DFT results

When Zn4Sn3SiP8 [C2] (+1.2% biaxial strain in the (001) plane) is calculated with PBEsol+D3(BJ), the calculated band gap is 1.05 eV.
When Sc<sub>3</sub>Ru<sub>3</sub>BP<sub>2</sub> [P-62m] is calculated with r²SCAN, the energy of formation is -1.15 eV/atom.
When Pd<sub>4</sub>Te (101) [P-42<sub>1</sub>c] (7.9 Å film) is calculated with HSE06, the density of states within about 0.2 eV of the Fermi level is 0.511 states/eV per atom.
When ScFeIn<sub>2</sub> [Cmcm] is calculated with r2SCAN + spin-orbit coupling, the orbital moments (spins along c, Fe) is 0.068 μB and the orbital moments (spins along b, Fe) is 0.070 μB.
We ran r²SCAN on Ca<sub>4</sub>In<sub>2</sub>N [I4<sub>1</sub>/amd] and found that its colour CIELAB (L*) is 74, its colour CIELAB (a*) is 4, its colour CIELAB (b*) is 1 and its colour CIELAB (C*) is 4.
We ran r²SCAN on Rh<sub>2</sub>SnP [Pmmn] (remark: metallic, and in good metals electrons carry most of the heat) and found that its bulk over shear modulus is 3.06, its longitudinal sound speed is 5.16 km/s, its transverse sound speed is 2.46 km/s, its mean sound speed is 2.77 km/s, its Debye temperature is 325 K and its minimum lattice thermal conductivity is 0.87 W/(m K).
When Mn<sub>2</sub>CoIn [F-43m] (-1.5% biaxial strain in the (111) plane) is calculated with HISS (remark: not the ground state), the calculated band gap is 0.00 eV.
When Mg<sub>2</sub>AuZn [Fm-3m] is calculated with r²SCAN, the states at the Fermi level per eV per atom of its element (Au 5d) is 0.043 and the states at the Fermi level per eV per atom of its element (Zn 3d) is 0.003.
When trirhenium nonabromide [R-3m] is calculated with r2SCAN+rVV10, the electron mass (in the ab plane) is 29 m_e and the electron mass (along c) is 21 m_e.
When ordered In<sub>0.5</sub>Ga<sub>0.5</sub>As<sub>0.25</sub>Sb<sub>0.25</sub>P<sub>0.5</sub> [Pm] is calculated with HSE06, the volume is 25.7 Å³/atom.
When C<sub>10</sub>H<sub>10</sub>ClN<sub>3</sub>O<sub>2</sub>S [P-1] is calculated with r2SCAN+rVV10, the mean Bader basin volume (C) is 9.2 Å³, the mean Bader basin volume (H) is 5.9 Å³, the mean Bader basin volume (O) is 16.5 Å³, the mean Bader basin volume (N) is 11.4 Å³, the mean Bader basin volume (S) is 24.9 Å³ and the mean Bader basin volume (Cl) is 31.0 Å³.
When holes in tantalum diantimonide [C2/m] is calculated with r2SCAN + spin-orbit coupling (remark: The undoped crystal's own electrons and holes change the coefficient by 10 μV/K or more up to 10²⁰ per cm³ at 300 K, up to 10²¹ at 600 K and up to 10²¹ at 900 K, and the second set's often at heavier doping and lower temperature too. Those values, of which some even have their sign reversed, hang on the overlap, and on giving electrons and holes the same relaxation time. HSE06 gives these bands no gap), the highest power factor over relaxation time (300 K) is 1.5 ×10¹⁰ W/(m K² s), the highest power factor over relaxation time (600 K) is 5.9 ×10¹⁰ W/(m K² s) and the highest power factor over relaxation time (900 K) is 9.5 ×10¹⁰ W/(m K² s).
When Mg3HgS2Se2 [R3m] is calculated with r²SCAN, the volume is 25.3 Å³/atom.
When ZrRhPdZn [I-4m2] is calculated with r²SCAN, the elastic constant (C11) is 215 GPa, the elastic constant (C12) is 151 GPa, the elastic constant (C13) is 149 GPa, the elastic constant (C33) is 240 GPa, the elastic constant (C44) is 77.2 GPa and the elastic constant (C66) is 108 GPa.
When TiSe<sub>2</sub>Br<sub>2</sub> [C2/m] is calculated with HSE06+D3, the lowest optical phonon at the zone centre (negative if imaginary) is 57.11 cm⁻¹.
We ran r²SCAN on PrAuAl [Pnma] and found that its mean Bader charge (Pr) is 1.49 e, its mean Bader charge (Au) is -2.45 e and its mean Bader charge (Al) is 0.96 e.